Simulation summary

1. MgAgYF6 (P4_2nm), point defect Zr_Y: DD-RSH-CAM ε(0/+1) − Ev 6.81 eV, Ec − ε(0/+1) 1.97 eV, ε(-1/0) − Ev 7.65 eV, Ec − ε(-1/0) 1.14 eV
2. Al3Ti5 (I4/mcm): PBEsol+DMFT long-time d-shell moment in the paramagnet (maximum over sites) 0.388 μB, largest instantaneous d-shell moment m_inst 1.688 μB, quasiparticle mass enhancement 1.351
3. Ag2Mg5Ba (Immm): DFT (r2SCAN) spectral extent of optical hyperbolicity 0.00 eV, average interband dielectric loss factor ε″ over the 800–2500 nm band 40
4. FeF3 (Fd-3m), at 300 K: r²SCAN+U phonon frequency below which 50% of the heat is carried for a grain size of 100 nm 63 1/cm, phonon frequency below which 90% of the heat is carried for a grain size of 100 nm 276 1/cm
5. film of cubic LaMg3(111) on cubic Ir(111): r²SCAN+rVV10 work of separation 4.04 J/m2, shortest nearest-neighbour distance across the interface 2.61 Å, contact potential difference -1.77 eV
6. Rh5HfSc4 (P4/mmm): DFT (r2SCAN) electric field gradient Vzz at Hf 3.68 ×10²¹ V/m², (Vxx − Vyy)/Vzz at the Hf site 0.00, magnitude of the Hf quadrupole coupling constant 300 MHz, position of the highest-frequency peak in the hafnium NQR spectrum 64.2 MHz
7. La2RuPd (P4/mmm): DFT-PBEsol lowest zone-centre optic mode frequency (negative when imaginary) 49.24 1/cm
8. InLaBa2O5 (Cmc2_1), p-type transport: r²SCAN + spin-orbit coupling Seebeck coefficient S at T = 900 K and doping concentration 1e+18 cm⁻³ 804 μV K⁻¹, Seebeck coefficient S at T = 900 K and doping concentration 1e+19 cm⁻³ 606 μV K⁻¹, Seebeck coefficient S at T = 900 K and doping concentration 1e+20 cm⁻³ 408 μV K⁻¹, Seebeck coefficient S at T = 900 K and doping concentration 1e+21 cm⁻³ 213 μV K⁻¹